- SrNi12Si6 (R-3m): r²SCAN Sr-site Vzz -2.51 ×10²¹ V/m², η of the EFG at Sr 0.00, modulus of the strontium nuclear quadrupole coupling e²Qq/h 18.5 MHz, highest ν_NQR(Sr) 3.09 MHz, Si-site Vzz 2.43 ×10²¹ V/m², η of the EFG at Si 0.35
- Rb3KCu2Sb2 (Pm): r²SCAN+rVV10 K-site Vzz 0.38 ×10²¹ V/m², η of the EFG at K 0.29, modulus of the potassium nuclear quadrupole coupling e²Qq/h 0.553 MHz, highest ν_NQR(K) 0.281 MHz, Cu-site Vzz -8.37 ×10²¹ V/m², η of the EFG at Cu 0.10
- CsCrVCl6 (P312): r²SCAN+U+rVV10 Cl-site Vzz -9.77 ×10²¹ V/m², η of the EFG at Cl 0.97, modulus of the chlorine nuclear quadrupole coupling e²Qq/h 19.3 MHz, highest ν_NQR(Cl) 11.1 MHz
- YAgSn (P63mc): r²SCAN Y-site Vzz -1.65 ×10²¹ V/m², η of the EFG at Y 0.00, Ag-site Vzz 1.81 ×10²¹ V/m², η of the EFG at Ag 0.00, Sn-site Vzz 6.01 ×10²¹ V/m², η of the EFG at Sn 0.00
- CsGeBrF2 (P21/m): r²SCAN+rVV10 F-site Vzz 10.6 ×10²¹ V/m², η of the EFG at F 0.04
- BaSrAuGeSi2 (Fmmm): r²SCAN Ba-site Vzz -3.65 ×10²¹ V/m², η of the EFG at Ba 0.43, modulus of the barium nuclear quadrupole coupling e²Qq/h 20.8 MHz, highest ν_NQR(Ba) 10.7 MHz, Sr-site Vzz -1.81 ×10²¹ V/m², η of the EFG at Sr 0.12
- BaCaPt10 (Pmmm): r²SCAN Ba-site Vzz 10.7 ×10²¹ V/m², η of the EFG at Ba 0.04, modulus of the barium nuclear quadrupole coupling e²Qq/h 61.2 MHz, highest ν_NQR(Ba) 30.6 MHz, Ca-site Vzz 3.21 ×10²¹ V/m², η of the EFG at Ca 0.10
- Zr3O (R-3c): r²SCAN Zr-site Vzz -3.71 ×10²¹ V/m², η of the EFG at Zr 0.63, modulus of the zirconium nuclear quadrupole coupling e²Qq/h 15.8 MHz, highest ν_NQR(Zr) 4.44 MHz, O-site Vzz -0.24 ×10²¹ V/m², η of the EFG at O 0.00
- RbAcPd2H6 (C2/c): r²SCAN Rb-site Vzz 4.27 ×10²¹ V/m², η of the EFG at Rb 0.38, modulus of the rubidium nuclear quadrupole coupling e²Qq/h 13.8 MHz, highest ν_NQR(Rb) 7.05 MHz, Ac-site Vzz 15.2 ×10²¹ V/m², η of the EFG at Ac 0.31
- SrCdAsI (R-3m): r²SCAN+rVV10 Sr-site Vzz -0.099 ×10²¹ V/m², η of the EFG at Sr 0.00, modulus of the strontium nuclear quadrupole coupling e²Qq/h 0.727 MHz, highest ν_NQR(Sr) 0.121 MHz, Cd-site Vzz 0.72 ×10²¹ V/m², η of the EFG at Cd 0.00
- NaBiSi2O6 (C2/c): r²SCAN Na-site Vzz 1.01 ×10²¹ V/m², η of the EFG at Na 0.07, modulus of the sodium nuclear quadrupole coupling e²Qq/h 2.54 MHz, highest ν_NQR(Na) 1.27 MHz, Bi-site Vzz 31.9 ×10²¹ V/m², η of the EFG at Bi 0.90
- C8H2O4Br4 (C2/m): r²SCAN+rVV10 H-site Vzz 2.24 ×10²¹ V/m², η of the EFG at H 0.14, modulus of the hydrogen nuclear quadrupole coupling e²Qq/h 0.155 MHz, highest ν_NQR(H) 0.122 MHz, Br-site Vzz 81.6 ×10²¹ V/m², η of the EFG at Br 0.11
- Cs(BF4)2 (C2/m): r²SCAN Cs-site Vzz -2.60 ×10²¹ V/m², η of the EFG at Cs 0.67, modulus of the cesium nuclear quadrupole coupling e²Qq/h 0.216 MHz, highest ν_NQR(Cs) 0.044 MHz, B-site Vzz 1.18 ×10²¹ V/m², η of the EFG at B 0.08
- C14H8Mn2N2O10 (P21/c): r²SCAN+rVV10 N-site Vzz -7.86 ×10²¹ V/m², η of the EFG at N 0.29, modulus of the nitrogen nuclear quadrupole coupling e²Qq/h 3.89 MHz, highest ν_NQR(N) 3.20 MHz, Mn-site Vzz 2.64 ×10²¹ V/m², η of the EFG at Mn 0.95
- C7H14Cl2N4O2Zn (P-1): r²SCAN+rVV10 Zn-site Vzz -5.56 ×10²¹ V/m², η of the EFG at Zn 0.63, modulus of the zinc nuclear quadrupole coupling e²Qq/h 16.4 MHz, highest ν_NQR(Zn) 4.62 MHz
- Zr2NiRh (Amm2): r²SCAN Ni-site Vzz 3.30 ×10²¹ V/m², η of the EFG at Ni 0.51, modulus of the nickel nuclear quadrupole coupling e²Qq/h 12.9 MHz, highest ν_NQR(Ni) 6.75 MHz, Rh-site Vzz 7.14 ×10²¹ V/m², η of the EFG at Rh 0.45
- Cs3LaP2S8 (P21): r²SCAN+rVV10 La-site Vzz -7.83 ×10²¹ V/m², η of the EFG at La 0.64, modulus of the lanthanum nuclear quadrupole coupling e²Qq/h 39.0 MHz, highest ν_NQR(La) 8.00 MHz
- Ba2AgAu4Ge3 (P-4m2): r²SCAN Ba-site Vzz -1.99 ×10²¹ V/m², η of the EFG at Ba 0.36, modulus of the barium nuclear quadrupole coupling e²Qq/h 11.3 MHz, highest ν_NQR(Ba) 5.78 MHz, Ag-site Vzz 7.79 ×10²¹ V/m², η of the EFG at Ag 0.00
- LaBi2F11 (Ibam): r²SCAN La-site Vzz 7.13 ×10²¹ V/m², η of the EFG at La 0.11, modulus of the lanthanum nuclear quadrupole coupling e²Qq/h 35.5 MHz, highest ν_NQR(La) 7.60 MHz, Bi-site Vzz -4.53 ×10²¹ V/m², η of the EFG at Bi 0.05
- Ti2V (Cmmm): r²SCAN V-site Vzz -0.96 ×10²¹ V/m², η of the EFG at V 0.11, modulus of the vanadium nuclear quadrupole coupling e²Qq/h 1.21 MHz, highest ν_NQR(V) 0.258 MHz
- Sc5SbS4 (Immm): r²SCAN Sb-site Vzz -7.19 ×10²¹ V/m², η of the EFG at Sb 0.45, modulus of the antimony nuclear quadrupole coupling e²Qq/h 94.4 MHz, highest ν_NQR(Sb) 27.3 MHz
- K2ScHCl6 (C2/m): r²SCAN+rVV10 K-site Vzz 0.87 ×10²¹ V/m², η of the EFG at K 0.39, modulus of the potassium nuclear quadrupole coupling e²Qq/h 1.26 MHz, highest ν_NQR(K) 0.648 MHz, Sc-site Vzz 3.90 ×10²¹ V/m², η of the EFG at Sc 0.90
- CaFeCmO4 (Cmc21): r²SCAN+U Ca-site Vzz -2.87 ×10²¹ V/m², η of the EFG at Ca 0.92, modulus of the calcium nuclear quadrupole coupling e²Qq/h 2.83 MHz, highest ν_NQR(Ca) 0.552 MHz, Fe-site Vzz 4.75 ×10²¹ V/m², η of the EFG at Fe 0.47
- La2Ir4GeSb3 (P-4m2): r²SCAN La-site Vzz 3.17 ×10²¹ V/m², η of the EFG at La 0.40, modulus of the lanthanum nuclear quadrupole coupling e²Qq/h 15.8 MHz, highest ν_NQR(La) 3.33 MHz, Ge-site Vzz -5.98 ×10²¹ V/m², η of the EFG at Ge 0.00
- C2H6MnO6S (Fddd): r²SCAN+U+rVV10 Mn-site Vzz 1.77 ×10²¹ V/m², η of the EFG at Mn 0.20, modulus of the manganese nuclear quadrupole coupling e²Qq/h 14.2 MHz, highest ν_NQR(Mn) 4.21 MHz, C-site Vzz 4.34 ×10²¹ V/m², η of the EFG at C 0.22
- AlTaO4 (Cmmm): r²SCAN Al-site Vzz -1.39 ×10²¹ V/m², η of the EFG at Al 0.69, modulus of the aluminum nuclear quadrupole coupling e²Qq/h 4.91 MHz, highest ν_NQR(Al) 1.37 MHz, Ta-site Vzz -20.5 ×10²¹ V/m², η of the EFG at Ta 0.70
- fluor-buergerite (NaFe3Al6Si6O21(BO3)3F): r²SCAN+U B-site Vzz 2.89 ×10²¹ V/m², η of the EFG at B 0.06, modulus of the boron nuclear quadrupole coupling e²Qq/h 2.83 MHz, highest ν_NQR(B) 1.42 MHz, F-site Vzz -2.41 ×10²¹ V/m², η of the EFG at F 0.08
- LiCdInCl6 (P-31c): r²SCAN Li-site Vzz -0.012 ×10²¹ V/m², η of the EFG at Li 0.00, modulus of the lithium nuclear quadrupole coupling e²Qq/h 0.011 MHz, highest ν_NQR(Li) 0.006 MHz, Cd-site Vzz -0.24 ×10²¹ V/m², η of the EFG at Cd 0.00
- CaCuAu3 (I4mm): r²SCAN Ca-site Vzz 1.76 ×10²¹ V/m², η of the EFG at Ca 0.00, modulus of the calcium nuclear quadrupole coupling e²Qq/h 1.74 MHz, highest ν_NQR(Ca) 0.373 MHz, Cu-site Vzz -5.00 ×10²¹ V/m², η of the EFG at Cu 0.00
- V2Mn2Fe2GeSi (P-4m2): r²SCAN Mn-site Vzz -0.12 ×10²¹ V/m², η of the EFG at Mn 0.31, modulus of the manganese nuclear quadrupole coupling e²Qq/h 0.994 MHz, highest ν_NQR(Mn) 0.293 MHz, Fe-site Vzz -0.19 ×10²¹ V/m², η of the EFG at Fe 0.46
- K2MgPd2O6 (C2/m): r²SCAN K-site Vzz -5.13 ×10²¹ V/m², η of the EFG at K 0.02, modulus of the potassium nuclear quadrupole coupling e²Qq/h 7.49 MHz, highest ν_NQR(K) 3.74 MHz, Mg-site Vzz 1.26 ×10²¹ V/m², η of the EFG at Mg 0.03
- Na2PtH6 (Fm-3m): r²SCAN Na-site Vzz 0.00 ×10²¹ V/m², Pt-site Vzz 0.00 ×10²¹ V/m², H-site Vzz 1.26 ×10²¹ V/m², η of the EFG at H 0.00, modulus of the hydrogen nuclear quadrupole coupling e²Qq/h 0.087 MHz, highest ν_NQR(H) 0.065 MHz